First-principles data

Within r²SCAN+rVV10, Zr2WO7 [No. 4] is found to have a formation energy per atom of -3.2 eV per atom. Within rev-vdW-DF2, AlGeTe3 [P-31m] is found to have a formation energy per atom of -0.2 eV per atom.